Calculated properties

CsCl-type thallium iodide (Pm-3m) by LAK → ΔE_f -0.8 eV/atom; vs measured: TlI (Cmcm): formation enthalpy -31.1 kcal/mol, or -0.674 eV/atom (298 K)
V6Ge5 (Ibam) by r²SCAN → ΔE_f -0.3 eV/atom
NiIrCoAl (Pmmm) by SevenNet-0 (machine-learned potential) (remark: doubtful: it relaxed to a cell whose proportions differ from the given one's by over 8%) → ΔE_f -0.3 eV/atom
GaIn2BAs4 (Pmm2) by r2SCAN+D4 → ΔE_f -0.1 eV/atom
P8SeS5 (C2/m) by r2SCAN+D3(BJ) → ΔE_f 0.1 eV/atom
Ti2AsSe (P6_3/mmc) by r2SCAN+rVV10 → ΔE_f -1.2 eV/atom
Ga13Mg2 (R-3m) by r²SCAN → ΔE_f 0.0 eV/atom
SnNd2S5 (Pbam) by r²SCAN → ΔE_f -1.7 eV/atom
Cu2V2La (Pmmm) by r²SCAN → ΔE_f 0.0 eV/atom
Cr2CP2 (R-3m) by vdW-DF-cx → ΔE_f -0.2 eV/atom
Cu5YO4 (P2/c) by r²SCAN → ΔE_f -1.3 eV/atom
Zn3Ag2SiAs4 (Pmma) by r2SCAN+rVV10 → ΔE_f -0.1 eV/atom
C16H11ClO2 (P-1) by r2SCAN+rVV10 → ΔE_f -0.1 eV/atom
Ga2Au2C3 (R3m) by GGA-PBEsol → ΔE_f 1.1 eV/atom
hexagonal GaYO3 (P6_3cm) by r²SCAN → ΔE_f -3.0 eV/atom
Re2Ba3LiO9 (P-3m1) by r²SCAN → ΔE_f -2.5 eV/atom
In2Si2O7 (Fd-3m) by r²SCAN → ΔE_f -2.4 eV/atom
Ag4NiMg5 (P4/mmm) by r²SCAN → ΔE_f -0.2 eV/atom
Ba2SrTi3O9 (Cmm2) by r²SCAN → ΔE_f -3.4 eV/atom
ZnSr2Sb2 (Cmc2_1) by SOGGA → ΔE_f -0.8 eV/atom
Ga2GeSe (P-4m2) by r2SCAN+rVV10 → ΔE_f -0.3 eV/atom
C14H12Cl4Sn (C2/c) by r2SCAN+rVV10 → ΔE_f -0.1 eV/atom
Zn3Au2Nb (P4/mmm) by r²SCAN → ΔE_f -0.2 eV/atom
Mg14SiBi (Amm2) by r²SCAN → ΔE_f 0.0 eV/atom
spinel magnesium indium selenide by GGA-PBEsol → ΔE_f -0.7 eV/atom
MnCaSiCO6 (R3) by HSE → ΔE_f -2.3 eV/atom
alpha-zinc chloride by r2SCAN+rVV10 → ΔE_f -1.4 eV/atom; vs measured: formation enthalpy -415.3 kJ/mol, or -1.435 eV/atom (α, 298 K)
Gd3Y5O12 (P1) by r²SCAN → ΔE_f -3.8 eV/atom
ZnAl2Te4 (Fd-3m) by LDA → ΔE_f -0.4 eV/atom
AgRhS2 (P-3m1) by r²SCAN → ΔE_f -0.4 eV/atom
MnP-type zirconium monotelluride (Pnma) by r2SCAN-L (remark: doubtful: it includes the strain energy of another functional's geometry) → ΔE_f -1.0 eV/atom
ordered AgTe0.2Se0.8 (P-1) by r²SCAN → ΔE_f 0.0 eV/atom